Calculated properties

With G0W0 from r2SCAN, we obtain for Aurivillius-phase SrBi2Ta2O9 in Cmc21 a calculated band gap by G0W0 of 4.16 eV. Experiment gives SrBi2Ta2O9 (Cmc21) a band gap of 3.94 eV (photoconductivity).

Calculations on CaLaAlO4 in I4mm with G0W0 from r2SCAN yield a calculated band gap by G0W0 of 5.44 eV.

With G0W0 from r2SCAN, we obtain for rutile SnO2 a calculated band gap by G0W0 of 2.95 eV. In the lab, SnO2 (P42/mnm) shows a band gap of 3.6 eV (n-type).